Computed values

Sr3ZnIn2 (space group Cmmm) | DFT (r2SCAN) | bulk resistivity times mean free path along the axis where the product is largest 17.2 ×10⁻¹⁶ Ω m²
Tl6IBr5 (space group C2/m) | r2SCAN+rVV10 | VB1–VB2 splitting 0.41 eV
CaIrZn (space group Imma) | DFT (LDA) | formation enthalpy -0.5 eV per atom
orthorhombic perovskite BaHfS3, temperature: 300 | r2SCAN+rVV10 | c-axis lattice thermal conductivity at 300 K from the Boltzmann transport equation with r2SCAN 1.73 W/(m·K)
MgPd6Ag5 (space group Cmmm) | DFT (r2SCAN) | Bader volume averaged over Mg sites 5.5 Å^3 | Bader volume averaged over Pd sites 17.6 Å^3 | Bader volume averaged over Ag sites 16.0 Å^3
CrFe5Ni6(100) surface (space group C2/m), 12.1 Å film | DFT-PBEsol (remark: doubtful) | average nearest-neighbour interatomic distance 2.427 Å | slab thickness between the outermost nuclei 10.06 Å | separation of the closest pair of atoms 2.399 Å
LaScPt2Si2(10-10) surface (space group P-3m1), top layer a half-occupied layer of LaSc, then PtSi | DFT (r2SCAN) | work function 2.9 eV
RhAu2Zn4 (space group I4/mmm) | DFT (r2SCAN) | average volume per atom 16 Å³/atom
chalcopyrite AgInSe2, antisite In on the Se sublattice (In_Se) | r2SCAN+rVV10 with HSE06 band edges | N_unpaired (q = +2) 1 | N_unpaired (q = +1) 0.00 | N_unpaired (q = 0) 1
ordered In0.5Al0.5Te(11-20) surface (space group R3m), 10.1 Å film | r2SCAN+SOC | theoretical band gap 0.5 eV
MgHfN2 (space group Pnma) | DFT (r2SCAN) | number of 5d electrons per hafnium atom in filled states 2.1 | Hf 5d-band center vs. VBM (occupied states) -3.29 eV | number of 2p electrons per nitrogen atom in filled states 4.5 | N 2p-band center vs. VBM (occupied states) -2.64 eV
Cu5Al (space group F-43m) | hybrid DFT (HSE06) | average volume per atom 13 Å³/atom
Pb3SnTe4(210) surface (space group Pm-3m), top layer a half-occupied layer of Pb2Te2, then PbSnTe2, from the bulk band edges | r2SCAN+rVV10 | surface ionization potential 4.1 eV
KNa2H3F6 (space group C2/m) | DFT (r2SCAN) | theoretical band gap 7.6 eV
La2Ni4Cu5 (space group Fmmm) | DFT (r2SCAN) | reflectivity (450 nm) 54 % | reflectivity (550 nm) 56 % | reflectivity (633 nm) 60 % | reflectivity (650 nm) 61 %
Y5Ga2As (space group I4/mcm) | DFT (r2SCAN) | Y 4d PDOS at E_F (states/eV/Y atom) 0.82 | Ga 4s PDOS at E_F (states/eV/Ga atom) 0.021 | Ga 4p PDOS at E_F (states/eV/Ga atom) 0.25 | As 4s PDOS at E_F (states/eV/As atom) 0.014 | As 4p PDOS at E_F (states/eV/As atom) 0.065
Sc2NiPt9 (space group P4/mmm) | r2SCAN with spin–orbit coupling | magnetic anisotropy energy density 0.20 MJ/m³ | MAE 0.23 meV per magnetic atom
Ta4CoP (space group P4/mcc) | optB88-vdW | average DOS within approximately ±0.4 eV of the Fermi level 0.743 states/eV per atom
TaP4S5Cl5 (space group P-1) | r2SCAN+rVV10 | modulus of rigidity 5.9 GPa | modulus of elasticity in tension 15.3 GPa | Poisson's coefficient ν 0.30 | density ρ 2.86 g/cm3 | bulk modulus 12.7 GPa | universal elastic anisotropy index 1.5
ZrPtGe (space group Pnma) | HSE06 with spin–orbit coupling | a-axis electrical conductivity per relaxation time σ/τ of the undoped material at 300 K 15 ×10¹⁸ per Ω m s | a-axis electrical conductivity per relaxation time σ/τ of the undoped material at 600 K 16 ×10¹⁸ per Ω m s | a-axis electrical conductivity per relaxation time σ/τ of the undoped material at 900 K 18 ×10¹⁸ per Ω m s | relaxation-time-normalized electrical conductivity of the undoped crystal parallel to the b axis at 300 K 26 ×10¹⁸ per Ω m s | relaxation-time-normalized electrical conductivity of the undoped crystal parallel to the b axis at 600 K 31 ×10¹⁸ per Ω m s | relaxation-time-normalized electrical conductivity of the undoped crystal parallel to the b axis at 900 K 38 ×10¹⁸ per Ω m s
Y3NiAl (space group Pnma) | DFT (r2SCAN) | ω_p 2.57 eV | rms Fermi velocity ⟨v_F²⟩^(1/2) 2.78 ×10⁵ m/s | ρλ 21.9 ×10⁻¹⁶ Ω m² | ω_p,min 1.78 eV | maximum plasma frequency 3.59 eV | ρ × λ (best axis) 11.7 ×10⁻¹⁶ Ω m²
AgBiZnO4 (space group Imma), electrons | HSE06 with spin–orbit coupling | thermoelectric power (TEP) at 900 K with doping of 1e+18 per cubic centimetre -188 μV K⁻¹ | thermoelectric power (TEP) at 900 K with doping of 1e+19 per cubic centimetre -184 μV K⁻¹ | thermoelectric power (TEP) at 900 K with doping of 1e+20 per cubic centimetre -117 μV K⁻¹
PdTi4Se8 (space group R-3m) | DFT (r2SCAN) | d_NN(Ti–Se) 2.56 Å | d_NN(Pd–Se) 2.68 Å
AgGaO(SeO4) (space group C2/c) | DFT (r2SCAN) | VB1–VB2 splitting 0.32 eV
Ta2O5 (space group Cmmm), +3% shear strain between [001] and [100] | DFT-PBEsol (remark: doubtful: two programs disagree under PBEsol) | static ε_r 130; vs experiment: unstrained Ta2O5 (phase not stated): static permittivity = 25 (298 K, approximate)
Ti2V2In (space group I4/mmm) | DFT (r2SCAN) | real part of the relative permittivity at 633 nm 7.0 | imaginary part of the relative permittivity at 633 nm 24
MnAl2TeO8 (space group Cmmm) | r2SCAN+U | magnetic moment per atom 0.0 μB/atom
Sr2ZrPbO6 (space group Pm) | DFT (r2SCAN) | lowest q = 0 optical phonon frequency ν_opt (minus sign if imaginary) 52.81 cm^-1
Ni8SiP2 (space group Immm) | DFT (r2SCAN) | number of 3d electrons per nickel atom in filled states 8.9 | Ni 3d-band center vs. E_F (occupied states) -2.35 eV | number of 3p electrons per silicon atom in filled states 3.1 | Si 3p-band center vs. E_F (occupied states) -5.12 eV | number of 3p electrons per phosphorus atom in filled states 3.8 | P 3p-band center vs. E_F (occupied states) -6.06 eV
olivine-type MgAl2S4 | DFT (r2SCAN) | bulk modulus B 71 GPa
LaNiPdSbAs (space group P4/nmm), antimony-121 Mössbauer spectra | DFT (r2SCAN) | Sb Mössbauer shift δ (w.r.t. InSb) 0.15 mm/s | quadrupolar coupling constant at the Sb nucleus 8.98 mm/s | electric field gradient V_zz at Sb -20.5 ×10²¹ V/m² | quadrupole asymmetry parameter for antimony 0.00
non-crystalline Ge23Te27Se50 (at.%) | r2SCAN+rVV10 (remark: a learned potential made the glass) | density ρ 4.634 g/cm3 | modulus of elasticity in tension 16.7 GPa | CN_avg 2.48 | average bond length d_avg 2.475 Å | formation energy per atom -0.0968 eV per atom